Q: What does DFT-r2SCAN give for Ga4ZnIr [I4/mcm, tetragonal]?
A: The colour parameter L* is 74, the colour parameter a* is 8, the CIELAB b* is 2 and the CIELAB chroma is 8.

Q: What does DFT-r2SCAN give for Zr2TiCu [P4/mmm]?
A: The colour parameter L* is 83, the colour parameter a* is 3, the CIELAB b* is 8 and the CIELAB chroma is 9.

Q: What does DFT-r2SCAN give for SnGaCu2La [P4/nmm, tetragonal]?
A: The colour parameter L* is 74, the colour parameter a* is 0.00, the CIELAB b* is 2 and the CIELAB chroma is 2.

Task: estimate the DFT-r2SCAN result for Al2ZnIr3 [P4/mmm, tetragonal].
Answer: colour parameter L* 72, colour parameter a* -1, CIELAB b* 2 and CIELAB chroma 2